Computed values

1. LiAu7O4 in C2/m: DFT (r2SCAN) conventional cell volume 405.1 Å³, number of formula units Z 2
2. tetragonal Li₂FeTe₂ in P4̄m2: DFT-PBE (remark: not the ground state) conventional cell volume 129.5 Å³, number of formula units Z 1
3. K5Li3O4 in P-43m: hybrid DFT (HSE06) conventional cell volume 211.1 Å³, number of atoms in the cell 12
4. trigonal Si₅Ge in P3m1: DFT (r2SCAN) conventional cell volume (Z = 1) 123.2 Å³
5. rhombohedral InGa₄P₅ in R3m: hybrid DFT (HSE06) conventional cell volume (hexagonal axes, 30 atoms) 642.8 Å³, volume per atom 21.43 Å³
6. rhombohedral BiRh₃S₆ in R3̄: r²SCAN+rVV10 conventional cell volume (hexagonal axes) 623.1 Å³, number of formula units Z 3
7. hexagonal Sc₂ZrO in P6₃/mmc: DFT-PBEsol conventional cell volume (8 atoms) 134.3 Å³, volume per atom 16.79 Å³
8. orthorhombic HfOsAs in Pnma: DFT (r2SCAN) conventional cell volume 195.7 Å³, number of atoms in the cell 12
9. trigonal NiCo₂Sn₂ in P3m1: DFT (r2SCAN) conventional cell volume 75.54 Å³, number of atoms in the cell 5
10. monoclinic IrTeI in P2₁/m: r²SCAN+rVV10 conventional cell volume (Z = 4) 342.4 Å³, volume per atom 28.53 Å³
11. orthorhombic RuPtCu₂Al₂ in Fmm2: r²SCAN+rVV10 conventional cell volume 330.8 Å³, number of atoms in the cell 24
12. tetragonal MoRu₃Si₂ in P4/mmm: DFT (r2SCAN) conventional cell volume 78.32 Å³, number of atoms in the cell 6, volume per atom 13.05 Å³
13. Sc3B4O in P63/mmc: DFT (r2SCAN) conventional cell volume (16 atoms) 164.2 Å³
14. trigonal CdMg₂O₃ in P3̄m1: SevenNet-l3i5 (machine-learned potential) conventional cell volume (Z = 1) 65.62 Å³
15. tetragonal Sr₂GaTaN₄ in P4mm: PET-OMat-S (machine-learned potential) conventional cell volume 123.6 Å³, number of atoms in the cell 8
16. ZrIrSn in P-62c: PBE0 conventional cell volume 341.6 Å³, number of atoms in the cell 18
17. cubic perovskite calcium hafnate: revPBE conventional cell volume 70.10 Å³, number of formula units Z 1
18. Li2PtSn in F-43m: r²SCAN+rVV10 conventional cell volume (Z = 4) 248.0 Å³
19. monoclinic EuWO₄Cl in C2/m: DFT (r2SCAN) conventional cell volume (Z = 4) 515.2 Å³
20. hexagonal Mg₆MnAs₂ in P6̄2m: TPSS conventional cell volume 181.7 Å³, number of atoms in the cell 9, volume per atom 20.19 Å³
21. AlBNAs in P-6m2: MACE-MPA-0+D3(BJ) (machine-learned potential) (remark: doubtful: it relaxed to a cell whose proportions differ from the given one's by over 8%) conventional cell volume (4 atoms) 54.28 Å³
22. Na2Hg in I4/mcm: revPBE conventional cell volume (12 atoms) 348.2 Å³, volume per atom 29.02 Å³
23. fcc iridium in Fm3̄m: DFT-PBEsol conventional cell volume (4 atoms) 56.33 Å³, volume per atom 14.08 Å³
24. orthorhombic ScRhPtPd in Pmmm: DFT (LDA) conventional cell volume 58.97 Å³, number of formula units Z 1, volume per atom 14.74 Å³